First-principles data

Sm3AuO6 (P-1), neutral O vacancy; r2SCANh (remark: 4f moments left out); change in total supercell magnetisation on introducing a vacancy: 0.00 μB